Ag3RbTeSe (P3m1) | GGA-PBEsol | volume 32.1 A^3/atom
carbon diselenide (P4_2/mnm), at 1 GPa | optB88-vdW | volume 27.3 A^3/atom
Mg2Yb4Sb2S3 (P-3m1) | r2SCAN+rVV10 | volume 24.0 A^3/atom
lanthanum palladium platinum germanide (La3Pd2Pt2Ge4) (Immm) | r²SCAN | volume 21.4 A^3/atom
Bi2Sb2SeTe5 (C2/m) | rVV10 | volume 34.2 A^3/atom
ZnC4N2F18As2 (P2_1/c) | r2SCAN+rVV10 | volume 13.1 A^3/atom
niobium vanadium carbide (Nb4VC4) (I4/m) | r²SCAN | volume 11.9 A^3/atom
GaCu2BS4 (I-4) | r²SCAN | volume 16.2 A^3/atom
In3AlP3As (Cm) | HISS | volume 24.5 A^3/atom
KRaYB2O6 (R3m) | r²SCAN | volume 14.2 A^3/atom
lanthanum aluminum germanide (LaAlGe2) (P-3m1) | r²SCAN | volume 23.1 A^3/atom
CaMn3P2 (C2/m) | r²SCAN | volume 17.6 A^3/atom
Sc4Ru3Al (P4/mmm) | r²SCAN | volume 17.0 A^3/atom
Ti4La4SiGeO18 (Cm) | MACE-MPA-0 (machine-learned potential) | volume 13.0 A^3/atom
indium gallium phosphide (InGa4P5) (R3m), uniaxial [0001] strain of -1% | GFN1-xTB (tight binding) | volume 22.9 A^3/atom
Sc4AsTe3 (Cmmm) | r²SCAN | volume 24.3 A^3/atom
magnesium tungsten oxide (Mg3WO6) (R3) | MACE-MPA-0 (machine-learned potential) | volume 11.1 A^3/atom
titanium vanadium zinc carbide (Ti2VZnC) (P4/mmm) | r²SCAN | volume 13.7 A^3/atom
Mn2ThU7N16 (P4/mmm) | r²SCAN | volume 12.3 A^3/atom
palladium germanide (Pd5Ge) (C2/m) | r²SCAN | volume 14.9 A^3/atom
Zr-Ru-In compound Zr2RuIn (P2/m) | r²SCAN | volume 19.9 A^3/atom
Sn2SSeTe2 (P3m1), -2% biaxial strain in the (0001) plane | r2SCAN+D3(BJ) | volume 27.5 A^3/atom
EuHgSn (P63mc) | r²SCAN | volume 27.6 A^3/atom
magnesium gallium oxide (Mg3Ga2O4) (P2_1/m) | r²SCAN | volume 11.1 A^3/atom